Calculated properties

According to hybrid DFT (HSE06), tetragonal Ba₂TlNbO₆ [I4/m, #87] has a unit-cell volume of 295.5 Å³ and a number of atoms in the cell of 20.
According to DFT (r2SCAN), LaZnGa [Ima2] has a unit-cell volume of 270.4 Å³ and a number of formula units Z of 4.
According to DFT (r2SCAN), orthorhombic Nb₂Ru₃Al [Cmmm, #65] has a unit-cell volume of 179.4 Å³, a number of formula units Z of 2 and a volume per atom of 14.95 Å³.
At the DFT (LDA) level, rock-salt SrO [Fm-3m] shows a unit-cell volume of 130.7 Å³ and a number of formula units Z of 4.